Task: estimate the r2SCAN+U result for NiZr(BO$_3$)$_2$ (#148).
Answer: bulk elastic modulus 171 GPa

Task: estimate the r2SCAN meta-GGA result for TmAgSn (#189).
Answer: bulk elastic modulus 83 GPa

Q: What does PET-OMAD-S+D3(BJ) (machine-learned potential) give for NaCa$_2$BiO (#123)?
A: The bulk elastic modulus is 58 GPa.

Task: estimate the r2SCAN meta-GGA result for La$_3$SbO$_7$ (#63).
Answer: bulk elastic modulus 146 GPa